1. θ-TaN in P-6m2: DFT (r2SCAN) highest lattice vibrational frequency 641 cm-1, mean vibrational frequency 382 cm-1, first-moment Debye temperature 733 K, largest phonon band gap 200 cm-1, E_ZPE 71.0 meV per atom, specific heat at constant volume at 298 K 0.190 J/(g K)
2. NbRu2Zn in P4/mmm, No. 123: DFT (r2SCAN) C11 375 GPa, C12 174 GPa, C13 158 GPa, C33 356 GPa, C44 83.9 GPa, C66 127 GPa
3. CsOsH2Br8 in P-1, No. 2: r2SCAN+rVV10 shifted to the HSE06 gap calculated absorption onset relative to the band gap 0.05 eV, absorption threshold for vertical transitions at α = 10 μm⁻¹ 1.81 eV, α_dir(589 nm) 21 per μm, ideal PCE at 0.5 μm absorber thickness (direct transitions only) 28.4 %
4. AuCu3-type YSn3 in Pm-3m, No. 221: DFT (r2SCAN) volumetric mass density 7.14 g/cm3, cohesion energy 3.87 eV per atom, total DOS at the Fermi energy 0.602 per eV per atom